First-principles data

crystal, symmetry, case, functional, remark, result, expt.
rhombohedral nickel(II) stannate (NiSnO3), R-3, -, HSE06, -, calculated energy band gap 3.42 eV, -
monoclinic ScCuTlS3, P21/m, -, r²SCAN, -, cell volume per atom 22.6 Å³ per atom, -
hexagonal Ti3Se4 (11-20)/hexagonal InN (10-10) interface, -, -, r²SCAN+rVV10, -, shortest interfacial contact distance 1.83 Å; interface dipole Δ 0.11 eV, -
tetragonal Ga4GeSb2Te, I-42m, electrons as charge carriers, HSE06+SOC, -, largest ratio of power factor to scattering time at 300 K with a thermopower of at least 100 μV/K in magnitude 4.5 ×10¹⁰ W/(m K² s); largest ratio of power factor to scattering time at 600 K with a thermopower of at least 100 μV/K in magnitude 18 ×10¹⁰ W/(m K² s); largest ratio of power factor to scattering time at 900 K with a thermopower of at least 100 μV/K in magnitude 61 ×10¹⁰ W/(m K² s), -
RbYS2, R-3m, "Rb on Y's site, in the growth that favours it most", r²SCAN+rVV10 with HSE06 band edges, further charges may be stable, defect formation energy with EF halfway between the VBM and CBM 1.40 eV, -
AgAsS3, Pnma, -, r²SCAN+rVV10, -, hole mass along the b-axis 0.47 m_0; hole effective mass along [100] 2.2 m_0; hole effective mass along [001] 3.0 m_0, -
orthorhombic Pt2Rh2Zr7, Imm2, -, r²SCAN, -, first-neighbor distance r(Zr–Rh) 2.59 Å; first-neighbor distance r(Zr–Pt) 2.72 Å, -
orthorhombic PdNiLa2Ge4, Amm2, -, r²SCAN, -, shear modulus 47.3 GPa; Young's modulus E 122 GPa; Poisson's coefficient ν 0.29; ρ 7.53 g/cm^3; bulk modulus of elasticity 97.8 GPa; universal elastic anisotropy index 0.21, -
tetragonal Fe5B3, I4/mcm, -, r²SCAN, -, average linear thermal expansion coefficient at 1000 K 9.2 ppm/°C; average linear thermal expansion coefficient at 1300 K 9.2 ppm/°C, -
GeSbSe glass (atomic ratio Ge:Sb:Se = 28:39:33), -, -, r²SCAN+rVV10, a learned potential made the glass, mass density 5.43 g/cm^3, -
monoclinic Al2Au6Ge, C2/m, -, r²SCAN, -, average Au Bader charge -0.74 e; average Al Bader charge 1.95 e; average Ge Bader charge 0.52 e, -
silver jarosite (AgFe3S2O14H6), -, -, HSE06, -, ε∞ 3.29; real part of the refractive index 1.81; optical anisotropy Δn 0.074; reflectance R (hν < Eg) 0.084; electronic polarisability 26.7 Å³ per formula unit, "refractive index = 1.8895 (argentojarosite, at 589 nm)"
rhombohedral SnAu5, R32, -, OFR2, -, calculated energy band gap 0.00 eV, "band gap = 0 eV (a metal, no gap)"
ScNaV2O7, C2, -, DD-r²SCANH, -, calculated energy band gap 5.76 eV, -
tetragonal ZrPbO4, I41md, -, r²SCAN, -, hydrostatic pressure coefficient of the energy gap 44.2 meV/GPa; calculated volume deformation potential of the band gap aV -7.72 eV; calculated volume deformation potential of the minimum direct band gap -7.72 eV; bulk modulus of elasticity 175 GPa, -
monoclinic Hf3SrBaSe8, Cm, -, MACE-MPA-0 (machine-learned potential), -, E_form -1.53 eV/atom, -
tetragonal Al4AuSc5, P4/mmm, -, r²SCAN, -, absorptive part of the interband relative permittivity at 0.5 eV 37; absorptive part of the interband relative permittivity at 0.75 eV 35; absorptive part of the interband relative permittivity at 1 eV 28; absorptive part of the interband relative permittivity at 1.25 eV 28; absorptive part of the interband relative permittivity at 1.5 eV 31; absorptive part of the interband relative permittivity at 2 eV 23, -
trigonal NpAgCs2I6, P-3m1, -, r²SCAN+U, -, electric field gradient (EFG) Vzz at cesium nuclei 0.99 ×10²¹ V/m²; EFG asymmetry parameter η at the Cs site 0.00; absolute value of the nuclear quadrupole coupling constant of cesium 0.082 MHz; maximum cesium nuclear quadrupole resonance (NQR) frequency 0.018 MHz; electric field gradient (EFG) Vzz at silver nuclei 1.41 ×10²¹ V/m²; EFG asymmetry parameter η at the Ag site 0.00, -
trigonal MoSrLiF6, P312, -, r²SCAN+U shifted to the HSE06 gap, -, zero-frequency electronic refractive index 1.51; ε∞ 2.28; index of refraction at 589 nm 1.52; optical birefringence (λ → ∞) 0.004; refractive-index anisotropy at 589 nm 0.005; Abbe number 68, -
hexagonal Al3NiMg3Si2, P-62m, -, r²SCAN, -, Drude plasma frequency 4.38 eV; RMS Fermi velocity 8.21 ×10⁵ m/s; ρ0 × λ 22.2 ×10⁻¹⁶ Ω m²; minimum plasma energy ħω_p 3.67 eV; maximum plasma frequency 5.54 eV; ρλ product along the best axis 15.3 ×10⁻¹⁶ Ω m², -
MgV3O8, P21/c, -, r²SCAN+U, -, C46 -14.6 GPa, -
triclinic GaAl3Y4O12, P-1, -, SevenNet-0 (machine-learned potential), without LO-TO splitting, ω_max(Γ) 678 cm^-1, -
orthorhombic sodium iron trifluoride (NaFeF3), Pnma, -, r²SCAN+U, -, average Na Bader charge 0.91 e; average Fe Bader charge 1.59 e; average F Bader charge -0.83 e, -
Cs2AcNp2O7, P21, -, r²SCAN+U, -, electric field gradient (EFG) Vzz at actinium nuclei 30.5 ×10²¹ V/m²; EFG asymmetry parameter η at the Ac site 0.22, -
I4/mcm CuAl2(110) on R-3 ZnSnF6(01-12), -, -, r²SCAN+rVV10, -, shortest interfacial contact distance 1.73 Å; interface dipole Δ -1.58 eV, -
monoclinic Sc6AsTe3Se2, C2/m, -, r²SCAN, -, Drude plasma frequency 2.77 eV; RMS Fermi velocity 3.68 ×10⁵ m/s; ρ0 × λ 25.3 ×10⁻¹⁶ Ω m²; minimum plasma energy ħω_p 1.85 eV; maximum plasma frequency 3.14 eV; ρλ product along the best axis 20.1 ×10⁻¹⁶ Ω m², -
C8H8Br2N2O3, Cc, -, HSE06, -, calculated lowest direct bandgap 3.89 eV; calculated Eg^SOC 3.84 eV, -
tetragonal MnNiMg14O16, P4/mmm, at 300 K, r²SCAN+U, -, lattice thermal conductivity (kL) 27 W/mK; lattice thermal conductivity κ_pure of isotopically pure material 29 W/mK; lattice thermal conductivity at a grain size of 100 nm 12 W/mK; lattice thermal diffusivity 8.3 mm²/s; heat capacity at constant volume (Cv) 3.31 MJ/(m³ K); heat-capacity-weighted anharmonic phonon linewidth as a percentage of frequency 0.87, -
Na3AsO3S, R3c, -, r²SCAN, -, cell volume per atom 15.8 Å³ per atom, -
Ca11Al14O32, C2, "Ca on Al's site, site 4c at 0.02 0.13 0.29", r²SCAN with HSE06 band edges, further charges may be stable, unpaired electron number in the q = 0 state 1; unpaired electron number in the q = -1 state 0.00, -
tetragonal Ag2GeTe4, I-42m, -, r²SCAN+rVV10, -, average imaginary part of the interband relative permittivity (800–2500 nm) 16, -
trigonal Mn2CdRb3Cl9, P-3m1, -, r²SCAN+U+rVV10, -, spacing between the uppermost valence band and the next one of like spin 0.00 eV, -